When CrHfN2 (I41/amd) is calculated with r2SCAN+rVV10, the volume of the unit cell (16 atoms) is 167.3 Å³ and the volume per atom is 10.46 Å³.
When one-dimensional long-period superstructure PdCu3 (P4/mmm) is calculated with PBEsol, the cell volume V is 342.4 Å³ and the number of formula units Z is 7.
When InGa2AlP4 (Cm) is calculated with PET-OMAD-S (machine-learned potential), the unit cell volume is 343.6 Å³, the number of atoms in the cell is 16 and the volume per atom is 21.48 Å³.
We ran r2SCAN on FeHg2Al3Ga3 (P-62m) (remark: doubtful) and found that its cell volume V is 156.5 Å³ and its number of formula units Z is 1.
When MoFe3Si2 (P4/mmm) is calculated with MS-B86bl, the conventional cell volume (6 atoms) is 66.40 Å³.
When Cd2SiGeAs4 (I-4) is calculated with WC, the unit cell volume is 391.8 Å³ and the number of atoms in the cell is 16.
When FeCu2Ga4 (I4/mmm) is calculated with SG4, the volume of the unit cell (Z = 2) is 192.8 Å³.
We ran PBEsol on Fe4Pt3Ni (Pmmm) and found that its volume of the unit cell (8 atoms) is 102.4 Å³.